Computed values

CuEuIn4 [#63] was studied in r2SCAN, where its magnitude of the Cu quadrupole coupling constant equals 1.98 MHz and its frequency of the uppermost Cu NQR line equals 1.02 MHz.

Al4Ca2Cu3Pt [#115] was studied in r2SCAN, where its resistivity × MFP, worst axis equals 25.0 ×10⁻¹⁶ Ω m².

Mg on Cu's site in Bi2CuSbO6 [P21/c] was studied in r²SCAN with HSE06 band edges, where its (+1/-1) charge transition level above the VBM equals 1.92 eV and its (+1/-1) charge transition level below the CBM equals 0.96 eV.

Within r2SCAN, CrMgRh6 [#123] is found to have a volume per atom of 13.9 Å^3/atom.